{"compound": "FePt2Zn", "space_group": "I4/mmm", "method": "r2SCAN", "wavelength of the reflectance dip [nm]": 450, "reflectance at the dip minimum [%]": 53}